First-principles data

Within rSCAN, CdZn₂Sb₂ (#164) is found to have a near-Fermi-level density of states (DOS, window half-width ≈ 0.4 eV) of 0.251 states/eV per atom. Ti5ZnAl4 (P4/mmm) was studied in r²SCAN, where its atomic volume equals 16.0 Å^3/atom.